{"formula": "tetragonal Pt2GaSi (platinum gallium silicide)", "sg": "P4/mmm", "xc": "r2SCAN", "cell volume V [Å³]": 58.52, "number of formula units Z": 1}